compound & symmetry & theory & result \\
\hline
cubic InRbCs2F6 & Fm-3m, No. 225 & PET-OMat-S (machine-learned potential) & volume of the unit cell 893.9 Å³; number of formula units Z 4 \\
body-centered cubic W & - & PBE & volume of the unit cell (2 atoms) 32.28 Å³; volume per atom 16.14 Å³ \\
B1 ZrC & - & MS-B86bl & volume of the unit cell 104.6 Å³; number of formula units Z 4; volume per atom 13.07 Å³ \\
manganese neptunium fluoride (MnNpF$_6$) & R$\bar{3}$ & r²SCAN+U & volume of the unit cell (hexagonal axes) 416.2 Å³; number of formula units Z 3 \\
HfMgSiO$_5$ & Cc & r²SCAN+D3(BJ)-ATM & volume of the unit cell 386.7 Å³; number of atoms in the cell 32 \\
GaAgSeS & Pc & SevenNet-0 (machine-learned potential) & volume of the unit cell 383.5 Å³; number of formula units Z 4 \\
Sr-Mg-Ag compound Sr$_3$MgAg$_2$ & P4/mmm & MS0 & volume of the unit cell (6 atoms) 194.6 Å³; volume per atom 32.43 Å³ \\
Sn4Se4S & Cm & MACE-MPA-0 (machine-learned potential) & volume of the unit cell 492.7 Å³; number of formula units Z 2 \\
Hg$_3$MgS$_3$O & P3m1 & MACE-MPA-0 (machine-learned potential) & volume of the unit cell (Z = 1) 188.9 Å³ \\
PbZrSi$_2$O$_8$ & Pmmm & PBE & volume of the unit cell 133.6 Å³; number of formula units Z 1 \\
Ba-Mg-Zn-Ga compound BaMgZnGa$_2$ & I$\bar{4}$m2 & HSE06 & volume of the unit cell (Z = 2) 241.9 Å³; volume per atom 24.19 Å³ \\
rhodium antimonide (Rh$_2$Sb) & Fm$\bar{3}$m & HSE06 & volume of the unit cell (Z = 4) 211.5 Å³ \\